{"formula": "NaCaAu2P2", "sg": "P-3m1", "xc": "PBEsol", "λ⟨ω²⟩ [meV²]": 129, "Allen–Dynes logarithmic average frequency [meV]": 11.6}
{"formula": "tetragonal Y2IrIn8", "sg": "P4/mmm", "xc": "PBEsol", "λ⟨ω²⟩ [meV²]": 62, "Allen–Dynes logarithmic average frequency [meV]": 11.1}
{"formula": "trigonal NaCu4S4", "sg": "P-3m1", "xc": "PBEsol", "λ⟨ω²⟩ [meV²]": 90, "Allen–Dynes logarithmic average frequency [meV]": 11.5}
{"formula": "Ni5GaP", "sg": "P4/mmm", "xc": "PBEsol", "λ⟨ω²⟩ [meV²]": 42, "Allen–Dynes logarithmic average frequency [meV]": 19.0}
{"formula": "SrAg2Tl", "sg": "Pmma", "xc": "PBEsol", "λ⟨ω²⟩ [meV²]": 27, "Allen–Dynes logarithmic average frequency [meV]": 7.0}